Computed values

r2SCAN predicts that Cd2CoVO5 [Cc] has a volume of the unit cell (Z = 4) of 431.6 Å³ and a volume per atom of 11.99 Å³.

rev-vdW-DF2 predicts that Ti2VSSe5 [P3m1] has a cell volume V of 184.0 Å³ and a number of atoms in the cell of 9.

r2SCAN+rVV10 gives Cs2SrSnI6 [P21/c] a volume of the unit cell (Z = 4) of 1786 Å³.

HSE06 predicts that K3AuS2 [R32] has a volume of the unit cell (hexagonal axes, Z = 3) of 724.8 Å³.

PBE gives AgReS4 [I41/amd, tetragonal] a unit-cell volume of 640.2 Å³ and a number of formula units Z of 4.

PET-OMat-S (machine-learned potential) predicts that chalcostibite CuSbS2 [Pnma] has a cell volume (16 atoms) of 339.4 Å³ and a volume per atom of 21.22 Å³.

PET-MAD-S 1.6 (machine-learned potential) gives Mg2HgSe2Te [Cmc21, orthorhombic] a unit cell volume (Z = 4) of 708.0 Å³.

r2SCAN predicts that Ba2RuH6 [Fm-3m, cubic] has a volume of the unit cell (36 atoms) of 518.1 Å³.

MACE-MPA-0 (machine-learned potential) gives MgCd3HgO5 [Cm] a volume of the conventional unit cell (20 atoms) of 264.5 Å³.

r2SCAN+rVV10 predicts that Ga6P2As3Sb [Pmm2, orthorhombic] has a unit cell volume of 270.5 Å³ and a number of atoms in the cell of 12.

PBEsol predicts that Zr2Nb3C4O [R-3m] has a unit cell volume (hexagonal axes, Z = 3) of 345.3 Å³ and a volume per atom of 11.51 Å³.

EAM (force field) predicts that Ta2Co3 [Fdd2, orthorhombic] (remark: doubtful: it relaxed to a cell whose proportions differ from the given one's by over 8%) has a volume of the conventional unit cell of 537.9 Å³ and a number of formula units Z of 8.

PET-OMat-S (machine-learned potential) predicts that Zn6S5Te [P3m1, trigonal] has a unit cell volume (12 atoms) of 259.6 Å³.

LDA predicts that LiZrIrPb [F-43m, cubic] has a unit cell volume of 269.9 Å³ and a number of formula units Z of 4.

PBEsol predicts that MgZn2O3 [P63mc, hexagonal] has a cell volume V (12 atoms) of 142.3 Å³.

r2SCAN gives TiV4Mo3 [P4/mmm] a volume of the unit cell (8 atoms) of 115.5 Å³ and a volume per atom of 14.44 Å³.

MACE-MPA-0 (machine-learned potential) predicts that Ta8B3C [P422, tetragonal] has a unit cell volume (12 atoms) of 163.1 Å³.

SevenNet-l3i5 (machine-learned potential) predicts that WPt5Al4 [P4/mmm, tetragonal] has a unit cell volume of 147.9 Å³, a number of atoms in the cell of 10 and a volume per atom of 14.79 Å³.

r2SCAN+SOC predicts that TaZrMo2P4 [Amm2, orthorhombic] has a unit-cell volume (Z = 2) of 252.0 Å³ and a volume per atom of 15.75 Å³.

r2SCAN gives Ag2ScGaSSe3 [P1] a volume of the conventional unit cell of 202.5 Å³ and a number of atoms in the cell of 8.

r2SCAN gives CsTi2W7Si18N36 [P-6m2, hexagonal] a conventional cell volume (64 atoms) of 852.5 Å³.

PET-OMAD-S (machine-learned potential) gives Sc2Hf2BiAs [Imma, orthorhombic] a unit cell volume (Z = 4) of 514.7 Å³.

PET-MAD-S 1.6 (machine-learned potential) gives CdS [P3m1, trigonal] a unit cell volume of 1014 Å³ and a number of atoms in the cell of 40.

r2SCAN gives Pd2PTe3 [P-3m1] a unit-cell volume of 279.7 Å³ and a number of atoms in the cell of 12.

r2SCAN predicts that NiPtAl4 [P4/mmm] has a unit cell volume (6 atoms) of 96.30 Å³.

r2SCAN predicts that Hf2BN [R-3m, rhombohedral] has a unit cell volume (hexagonal axes, 24 atoms) of 297.4 Å³.

r2SCAN gives Fe4CuZn5 [P4/mmm] a cell volume of 125.0 Å³ and a number of atoms in the cell of 10.

BLYP predicts that HoAu2 [I4/mmm, tetragonal] has a unit cell volume (Z = 2) of 134.2 Å³ and a volume per atom of 22.36 Å³.

r2SCAN predicts that BaAu2O2 [I41/amd, tetragonal] has a volume of the unit cell (Z = 4) of 382.8 Å³.

PBEsol gives LiZn [P4/mmm, tetragonal] a unit cell volume of 28.17 Å³ and a number of atoms in the cell of 2.

PET-OMAD-S (machine-learned potential) predicts that Ga3AlSb4 [R3m, rhombohedral] has a conventional cell volume (hexagonal axes) of 687.9 Å³ and a number of formula units Z of 3.

r2SCAN gives Y3PtZn3Ge2 [P-62m, hexagonal] a volume of the conventional unit cell of 176.6 Å³ and a number of formula units Z of 1.